Computed values

hybrid DFT (HSE06) predicts that holes trapped by the film itself in InGaZnO4 glass (mean across sites) (remark: this method missed its lab check; a learned potential made the glass) has a vertical charge transition level above the VBM, charge +1 to 0 of 2.09 eV and a vertical transition level (+1 → 0), depth below the conduction band minimum of 0.60 eV. hybrid DFT (HSE06) predicts that a P atom occupying a Ta site in Ta2O5 glass (mean across sites) (remark: this method missed its lab check; a learned potential made the glass; only 1 of 6 sites gave a value) has a vertical charge transition level above the VBM, charge -1 to 0 of 1.30 eV, a vertical transition level (-1 → 0), depth below the conduction band minimum of 3.54 eV, a vertical charge transition level above the VBM, charge -1 to -2 of 4.68 eV and a vertical transition level (-1 → -2), depth below the conduction band minimum of 0.16 eV. hybrid DFT (HSE06) predicts that interstitial Cu in amorphous Hf2Si2O5N2 (mean over sites) (remark: this method missed its lab check in oxides; a learned potential made the glass; only 1 of 6 sites gave a value) has a vertical charge transition level above the VBM, charge +3 to +2 of 1.13 eV and a vertical transition level (+3 → +2), depth below the conduction band minimum of 3.51 eV. hybrid DFT (HSE06) predicts that a N interstitial defect in TeO2 glass (mean across sites) (remark: this method missed its lab check; a learned potential made the glass; only 2 of 6 sites gave a value) has a vertical charge transition level above the VBM, charge -3 to -2 of 0.26 eV and a vertical transition level (-3 → -2), depth below the conduction band minimum of 3.65 eV.